ZrSnO4 (space group C2/c)
functional: r2SCAN
unit-cell volume: 275.2 Å³
number of formula units Z: 4

CoPdGe2 (space group Pmc21)
functional: r2SCAN
unit-cell volume (8 atoms): 116.2 Å³

tetragonal Bi2La4Te (space group I-42d)
functional: r2SCAN
unit-cell volume: 943.0 Å³
number of atoms in the cell: 28
volume per atom: 33.68 Å³

monoclinic Pt2Ca2O5 (space group P2_1/m)
functional: r2SCAN
unit-cell volume (18 atoms): 223.0 Å³

hexagonal magnesium sulphide (space group P6_3mc)
functional: LDA
unit-cell volume: 179.4 Å³
number of formula units Z: 4

cubic palladium(II) fluoride (space group Fm-3m)
functional: PET-MAD-S 1.6 (machine-learned potential)
unit-cell volume (12 atoms): 145.7 Å³

magnetite (Fe3O4) (space group Fd-3m)
functional: SevenNet-l3i5 (machine-learned potential)
unit-cell volume (56 atoms): 625.4 Å³

monoclinic RhFeSb6 (space group C2/m)
functional: r2SCAN
unit-cell volume: 792.0 Å³
number of atoms in the cell: 32

Mg4NbS3O2 (space group Cm)
functional: HSE06
unit-cell volume (Z = 2): 288.9 Å³

hexagonal TaBaS3 (space group P6_3/mmc)
functional: PBEsol
unit-cell volume: 224.2 Å³
number of formula units Z: 2

bcc chromium metal
functional: optB88-vdW
remark: doubtful
unit-cell volume (2 atoms): 22.99 Å³
volume per atom: 11.49 Å³

rhombohedral Sn3Ni2Cu4Sb3 (space group R32)
functional: PBEsol
unit-cell volume (hexagonal axes, 36 atoms): 643.3 Å³

orthorhombic HfY3N4 (space group Cmmm)
functional: r2SCAN
unit-cell volume: 219.0 Å³
number of formula units Z: 2

tetragonal Sr2AgHg2As3O12 (space group I4_1/acd)
functional: r2SCAN
unit-cell volume: 2254 Å³
number of formula units Z: 8
volume per atom: 14.09 Å³

hexagonal NiCo6Y3C2 (space group P6_3/mmc)
functional: PBE
unit-cell volume (Z = 2): 307.7 Å³

orthorhombic Ga2Al3P3Se3 (space group Pmm2)
functional: rSCAN
unit-cell volume (Z = 1): 247.6 Å³
volume per atom: 22.51 Å³